We ran r²SCAN on LiV3O8 [P21/m] and found that its unit-cell volume is 269.3 Å³ and its number of atoms in the cell is 24.
When Ti2W2AlC3 [No. 194] is calculated with PBEsol, the unit-cell volume (16 atoms) is 182.7 Å³.
When WMoO6 [No. 225] is calculated with PBE, the unit-cell volume is 446.1 Å³, the number of formula units Z is 4 and the volume per atom is 13.94 Å³.
We ran MACE-MPA-0 (machine-learned potential) on HgBa2CuO4 [No. 123] and found that its unit-cell volume is 152.0 Å³ and its number of atoms in the cell is 8.